Calculations on Zn2Ta2O7 (space group C2/c) with DFT-r2SCAN yield an electron mass 8° off the ab-plane normal of 1.2 mₑ, an electron mass 8° off the a-axis of 2.0 mₑ and an electron mass parallel to the b-axis of 4.6 mₑ. Calculations on ScMgRhCu (space group F-43m) with DFT-r2SCAN yield an unscreened intraband plasma energy of 5.74 eV, a first (lowest) plasmon energy of 12.72 eV, a −Re(ε)/Im(ε) at a wavelength of 633 nm of 0.71, a percentage of solar radiation absorbed by an opaque slab of 34 %, a luminous transmittance of a 10 nm thick film of 44 % and an interband ε2 averaged over 800–2500 nm of 33. With r2SCAN with HSE06 band edges, we obtain for a missing Zr atom (VZr) in Ba2ZrTiO6 (space group Fm-3m) (growth conditions giving the lowest defect formation energy) a formation energy with the Fermi level at midgap of 1.20 eV. With Boltzmann equation in r2SCAN+rVV10, we obtain for ZnBeSe2 (space group I-42d) (temperature: 300) a r²SCAN+rVV10 κl,avg at T = 300 K of 18.6 W m⁻¹ K⁻¹, a r2SCAN BTE phonon thermal conductivity κph in the direction of poorest heat conduction at 300 K of 18.18 W m⁻¹ K⁻¹, an anisotropy factor κ_lat(max)/κ_lat(min) at T = 300 K from the BTE with the r2SCAN meta-GGA of 1.03, a mean phonon Γ/ω at 300 K (r2SCAN BTE) of 0.50 % and a fraction of the phonon thermal conductivity carried by interband tunneling at 300 K (r2SCAN BTE) of 0.92 %. Calculations on a dilute Al solute in δ-AuSn (space group P63/mmc) with DFT-r2SCAN (remark: it replaces Sn; with a chemical potential of -0.26 eV for the replaced atom) yield a ΔH_sol (elemental solute reference) of -0.49 eV. With DFT-PBEsol, we obtain for Li2Zn2PSb (space group R3m) a K0 of 56 GPa. With r2SCAN+rVV10, we obtain for LiGa2SbTe2 (space group I-4m2) a computed bandgap of 0.72 eV. With PET-OMat-S (machine-learned potential), we obtain for NbSn2 (space group Fddd) (under biaxial strain of -0.8% in the (001) plane) an E_strain of 1.856 meV atom⁻¹ and a mean in-plane stress σ∥ (positive = tensile) of -1.658 GPa. With DFT-HSE06, we obtain for C12HNF10 (space group C2) a computed bandgap of 3.85 eV. With PET-OMat-S (machine-learned potential), we obtain for ordered W0.5Mo0.5Rh (space group P4/mmm) an enthalpy of formation of -0.17 eV per atom. With HSE06 with spin–orbit coupling, we obtain for p-type carriers in SrSb2 (space group P21/m) a Seebeck coefficient α for a doping density of 1e+18/cm³ at 600 K of -9 uV/K, a Seebeck coefficient α for a doping density of 1e+19/cm³ at 600 K of 54 uV/K, a Seebeck coefficient α for a doping density of 1e+20/cm³ at 600 K of 117 uV/K and a Seebeck coefficient α for a doping density of 1e+21/cm³ at 600 K of 42 uV/K. Calculations on Rb3Cr3Se5S (space group Cm) with MACE-MPA-0 (machine-learned potential) yield a K0 of 45 GPa.